Calculated properties

At the GGA-PBEsol level, CdNaSi (P4/nmm, tetragonal) shows a resistivity ρ at 300 K of 16.6 micro-ohm cm. At the GGA-PBEsol level, Zr₂PPo (R3̄m, rhombohedral) shows a resistivity ρ at 300 K of 30.1 micro-ohm cm. According to r²SCAN, MoTaC2 (P-3m1) (on the lattice of MoVC2) has a resistivity ρ at 300 K of 26.8 micro-ohm cm. At the GGA-PBEsol level, MoTiC (I4̄m2, tetragonal) shows a resistivity ρ at 300 K of 42.3 micro-ohm cm. At the GGA-PBEsol level, B2 YMg (+2.4% uniaxial strain along [110]) shows a resistivity ρ at 300 K of 46.3 micro-ohm cm. At the r²SCAN level, CuWTa₂ (P4/mmm, tetragonal) shows a resistivity ρ at 300 K of 32.6 micro-ohm cm. At the r²SCAN level, NbCaB₄ (P6/mmm, hexagonal) shows a resistivity ρ at 300 K of 25.4 micro-ohm cm. At the r²SCAN level, InCuAg (F4̄3m, cubic) shows a resistivity ρ at 300 K of 5.4 micro-ohm cm. At the r²SCAN level, MoTaAs₂ (P6̄m2, hexagonal) shows a resistivity ρ at 300 K of 22.6 micro-ohm cm. At the r²SCAN level, rock-salt TiC (Fm3̄m, cubic) shows a resistivity ρ at 300 K of 11.8 micro-ohm cm. Experiment gives it a resistivity of 50 μΩ cm (293 K, density 4.5 g/cm3). According to GGA-PBEsol, SnZr₂C MAX phase has a resistivity ρ at 300 K of 17.1 micro-ohm cm. According to GGA-PBEsol, Ba (Im-3m) (at 1.5 GPa) has a resistivity ρ at 300 K of 31.6 micro-ohm cm. Experimentally, Ba (bcc, Im-3m) at ambient pressure has a resistivity of 34 μΩ cm (300 K).